Simulation summary

| Formula | Symmetry | Case | Theory | Remark | Total magnetic moment per atom [μ_B/atom] | observed |
|---|---|---|---|---|---|---|
| hexagonal La$_2$Cr$_2$B$_3$ | P6/mmm, hexagonal | - | r²SCAN | - | 0.2 | - |
| tetragonal FePd$_{12}$Sn$_3$ | P4/mmm, tetragonal | - | r²SCAN | - | 0.3 | - |
| tetragonal Y$_4$Rh | I4/m, tetragonal | - | r²SCAN | - | 0.0 | - |
| tetragonal Ba$_2$MnTaO$_6$ | I4/mmm, tetragonal | - | r2SCAN+U | - | 0.0 | - |
| tetragonal GdSCl | P4/nmm, tetragonal | - | HSE | - | 2.3 | - |
| Hf9Mo4Fe | P63/mmc | - | r²SCAN | - | 0.1 | - |
| monoclinic MnPd$_{10}$(001) surface | C2/m, monoclinic | 5.9 Å thick | GAM | - | 0.5 | - |
| Hf4VN4 | I4/m | (100) surface, 3.4 Å film | HSE | - | 0.4 | - |
| tetragonal Ca$_3$EuCl$_4$F$_4$ | P4mm, tetragonal | - | r²SCAN | the magnetic order is undecided | 0.6 | - |
| cubic SrIrF$_6$ | Fm$\bar{3}$m, cubic | - | r²SCAN | - | 0.1 | - |
| tetragonal Cu$_3$GeS$_4$ | I$\bar{4}$2m, tetragonal | - | r2SCAN+rVV10 | - | 0.0 | - |
| orthorhombic YScO$_3$ | Ibca, orthorhombic | - | r2SCAN+rVV10 | - | 0.0 | - |
| hexagonal Mn$_2$AuC | P6$_3$/mmc, hexagonal | - | r²SCAN | - | 0.0 | - |
| Ag2PdAl | P4mm | - | r²SCAN | - | 0.0 | - |
| trigonal Yb$_2$TeO$_6$ | P321, trigonal | - | r²SCAN | - | 0.2 | - |
| orthorhombic Zn$_2$WO$_5$ | P2$_1$2$_1$2, orthorhombic | - | r²SCAN | - | 0.0 | - |
| Ti$_6$Bi$_2$P | - | film, in (10$\bar{1}$0) orientation,, film thickness ~12 Å, plane indexed on the ordered lattice, Sc replacing the outermost Ti atoms | DFT-LDA | - | 0.0 | - |
| orthorhombic Pd$_{13}$Zn$_3$ | Amm2, orthorhombic | - | r²SCAN | - | 0.0 | - |
| monoclinic Rb$_2$Pu$_3$S$_6$ | C2/m, monoclinic | - | r2SCAN+rVV10 | - | 1.3 | - |
| AgAuF3 | Pmmn | - | r²SCAN | - | 0.0 | - |
| tetragonal In$_2$GeS | I$\bar{4}$2d, tetragonal | - | HSEsol | - | 0.0 | - |
| monoclinic LiFe$_4$CrO$_8$ | C2/m, monoclinic | - | r2SCAN+U | - | 0.2 | Li0.5Fe2Cr0.5O4 (alloy, spinel): saturation moment per atom = 0.214 μB (0 K) |
| chi-WCo$_3$ | - | under biaxial strain of -2% in the (0001) plane | DFT-LDA | - | 0.1 | - |
| Sr3Y4O9 | R32 | - | r2SCAN+rVV10 | - | 0.0 | - |
| monoclinic ZrSnGe | C2/m, monoclinic | - | r²SCAN | - | 0.0 | - |
| CaZr4(PO4)6 | R-3 | - | r²SCAN | - | 0.0 | - |
| monoclinic NaV$_2$O$_4$ | C2/c, monoclinic | - | r2SCAN+U | - | 0.4 | - |
| monoclinic K$_2$CuP$_4$O$_{12}$ | Cc, monoclinic | - | r²SCAN | - | 0.1 | - |
| monoclinic Sr$_2$CaSbO$_6$ | P2$_1$/c, monoclinic | - | r²SCAN | - | 0.1 | - |
| V3CSb | Cmcm | - | r²SCAN | - | 0.0 | - |
| CoNi | C2/m | - | PBEsol+SOC | - | 1.2 | CoNi (Fm-3m): saturation moment per atom = 1.2 μB (extrapolated to 0 K and infinite field, magnetic induction) |
| RhGeTe | Pbca | - | r2SCAN+rVV10 | - | 0.0 | - |